First-principles data

Task: estimate the r²SCAN result for Ni7Zn3 (space group C2/m).
Answer: total spin moment 2.39 μB/formula unit

Task: estimate the HSE result for potassium bismuth double tungstate (space group #15).
Answer: total spin moment 0.00 μB/formula unit

Q: What does r²SCAN give for K3TlF6 (space group Pn-3)?
A: The total spin moment is 0.00 μB/formula unit.

Q: What does r²SCAN give for BeRu<sub>2</sub> (space group #139)?
A: The total spin moment is 0.00 μB/formula unit.

Task: estimate the r²SCAN result for Bi2Pt2O7 (space group Fd-3m).
Answer: total spin moment 0.00 μB/formula unit

Task: estimate the r2SCAN+U+rVV10 result for KTiCl₃ (space group C2/c).
Answer: total spin moment 0.00 μB/formula unit

Q: What does r²SCAN give for In<sub>2</sub>Pd<sub>8</sub>Po (space group #123)?
A: The total spin moment is 0.00 μB/formula unit.

Q: What does r²SCAN give for Co<sub>2</sub>Hf<sub>2</sub>InIr<sub>2</sub>Zn (space group #115) (remark: other calculations of this phase find no net moment)?
A: The total spin moment is 1.26 μB/formula unit.

Task: estimate the r²SCAN result for AsCrPd (space group #62).
Answer: total spin moment 3.11 μB/formula unit

Task: estimate the HSEsol result for Mn<sub>2</sub>MoS<sub>2</sub>Se<sub>4</sub> (space group #156) (remark: another spin order may be lower).
Answer: total spin moment 6.00 μB/formula unit

Q: What does r²SCAN give for Cr<sub>11</sub>Ta<sub>4</sub>Ti<sub>2</sub>V (space group #156)?
A: The total spin moment is 0.00 μB/formula unit.

Task: estimate the HSE result for Ni<sub>7</sub>Pt<sub>3</sub> (space group #25).
Answer: total spin moment 7.59 μB/formula unit

Task: estimate the HSE result for Al<sub>2</sub>Cl<sub>4</sub>CrMnO<sub>4</sub> (space group #42) (remark: another spin order may be lower).
Answer: total spin moment 7.00 μB/formula unit

Task: estimate the r2SCAN+D4 result for Br<sub>3</sub>INb (space group #71).
Answer: total spin moment 0.00 μB/formula unit

Q: What does r²SCAN give for Cu<sub>3</sub>O<sub>4</sub>Ti (space group #58)?
A: The total spin moment is 0.00 μB/formula unit.

Task: estimate the r2SCAN+rVV10 result for IInLi (space group #63).
Answer: total spin moment 0.00 μB/formula unit

Task: estimate the r²SCAN result for C<sub>4</sub>Hf<sub>4</sub>NTa (space group #12).
Answer: total spin moment 0.00 μB/formula unit

Task: estimate the r²SCAN result for AgInS<sub>4</sub>Sn (space group #74).
Answer: total spin moment 0.00 μB/formula unit

Q: What does r²SCAN give for CsLuSn (space group #129)?
A: The total spin moment is 0.00 μB/formula unit.

Task: estimate the r2SCAN+rVV10 result for AgSnYb (space group #187) (remark: the magnetic order is undecided).
Answer: total spin moment 0.00 μB/formula unit

Task: estimate the LDA+SOC result for MnSi2 (space group P6422) (remark: another spin order may be lower).
Answer: total spin moment 0.96 μB/formula unit

Q: What does GGA-PBEsol give for BiCo<sub>3</sub>CuIn (space group #156) (remark: another spin order may be lower)?
A: The total spin moment is 1.32 μB/formula unit.

Q: What does r²SCAN give for H<sub>4</sub>Pd<sub>5</sub>Sc (space group #65)?
A: The total spin moment is 0.00 μB/formula unit.

Q: What does r²SCAN give for Ga<sub>4</sub>MnRu<sub>5</sub> (space group #123) (remark: other calculations of this phase find no net moment)?
A: The total spin moment is 1.93 μB/formula unit.